Computed values

We ran r2SCAN+U on monoclinic SrCo3O6 [C2/m, No. 12] and found that its Bader volume averaged over Sr sites is 18.9 Å3, its Bader volume averaged over Co sites is 7.0 Å3 and its Bader volume averaged over O sites is 13.0 Å3.
We ran r2SCAN meta-GGA on monoclinic Hf3IrSi3 [C2/m, No. 12] and found that its Bader volume averaged over Hf sites is 14.4 Å3, its Bader volume averaged over Ir sites is 21.5 Å3 and its Bader volume averaged over Si sites is 17.1 Å3.
When orthorhombic HfZr14Ti [Amm2, No. 38] is calculated with r2SCAN meta-GGA, the Bader volume averaged over Hf sites is 24.1 Å3, the Bader volume averaged over Zr sites is 23.0 Å3 and the Bader volume averaged over Ti sites is 21.1 Å3.
We ran r2SCAN+rVV10 on rhombohedral C12H30Cl3CoN6 [R-3, No. 148] and found that its Bader volume averaged over N sites is 9.4 Å3, its Bader volume averaged over H sites is 5.4 Å3, its Bader volume averaged over Co sites is 8.0 Å3, its Bader volume averaged over C sites is 7.7 Å3 and its Bader volume averaged over Cl sites is 37.6 Å3.
We ran r2SCAN meta-GGA on orthorhombic Mg2Pd3Si [Cmmm, No. 65] and found that its Bader volume averaged over Mg sites is 5.5 Å3, its Bader volume averaged over Pd sites is 22.2 Å3 and its Bader volume averaged over Si sites is 12.6 Å3.
When orthorhombic PrPd2Si [Pnma, No. 62] is calculated with r2SCAN meta-GGA, the Bader volume averaged over Pr sites is 19.4 Å3, the Bader volume averaged over Pd sites is 20.0 Å3 and the Bader volume averaged over Si sites is 15.7 Å3.
When Sr2Ir2InSn3 [Cm] is calculated with r2SCAN meta-GGA, the Bader volume averaged over Sr sites is 19.2 Å3, the Bader volume averaged over Ir sites is 26.9 Å3, the Bader volume averaged over In sites is 24.6 Å3 and the Bader volume averaged over Sn sites is 25.8 Å3.
We ran r2SCAN meta-GGA on tetragonal Ba2Pt3AuSi4 [P-4m2, No. 115] and found that its Bader volume averaged over Ba sites is 22.7 Å3, its Bader volume averaged over Pt sites is 24.4 Å3, its Bader volume averaged over Au sites is 22.4 Å3 and its Bader volume averaged over Si sites is 14.7 Å3.
When tetragonal SrIrPdGaSn [P4/nmm, No. 129] is calculated with r2SCAN meta-GGA, the Bader volume averaged over Sr sites is 18.5 Å3, the Bader volume averaged over Ir sites is 27.4 Å3, the Bader volume averaged over Pd sites is 22.6 Å3, the Bader volume averaged over Ga sites is 15.1 Å3 and the Bader volume averaged over Sn sites is 22.6 Å3.
We ran r2SCAN meta-GGA on monoclinic UTeO6 [P2_1/c, No. 14] and found that its Bader volume averaged over U sites is 14.3 Å3, its Bader volume averaged over Te sites is 8.4 Å3 and its Bader volume averaged over O sites is 15.5 Å3.
We ran r2SCAN meta-GGA on orthorhombic rubidium ruthenate [Pnma, No. 62] and found that its Bader volume averaged over Rb sites is 26.0 Å3, its Bader volume averaged over Ru sites is 12.6 Å3 and its Bader volume averaged over O sites is 18.6 Å3.
We ran r2SCAN+rVV10 on trigonal LiPbSmCl6 [P-31c, No. 163] and found that its Bader volume averaged over Li sites is 3.7 Å3, its Bader volume averaged over Pb sites is 24.3 Å3, its Bader volume averaged over Sm sites is 17.2 Å3 and its Bader volume averaged over Cl sites is 32.8 Å3.
We ran r2SCAN+rVV10 on monoclinic Cs4Re6S13 [C2/c, No. 15] and found that its Bader volume averaged over Cs sites is 35.9 Å3, its Bader volume averaged over Re sites is 13.4 Å3 and its Bader volume averaged over S sites is 26.7 Å3.
We ran r2SCAN+rVV10 on BaAg2SiTe2Se2 [C2] and found that its Bader volume averaged over Ag sites is 22.9 Å3, its Bader volume averaged over Ba sites is 28.1 Å3, its Bader volume averaged over Si sites is 11.5 Å3, its Bader volume averaged over Te sites is 38.5 Å3 and its Bader volume averaged over Se sites is 32.7 Å3.
We ran r2SCAN meta-GGA on orthorhombic Y3Pd4P4 [Immm, No. 71] and found that its Bader volume averaged over Y sites is 14.4 Å3, its Bader volume averaged over Pd sites is 17.4 Å3 and its Bader volume averaged over P sites is 19.6 Å3.
When cubic Ba4InNb3O12 [Im-3m, No. 229] is calculated with r2SCAN meta-GGA, the Bader volume averaged over Ba sites is 21.7 Å3, the Bader volume averaged over In sites is 10.8 Å3, the Bader volume averaged over Nb sites is 9.7 Å3 and the Bader volume averaged over O sites is 13.0 Å3.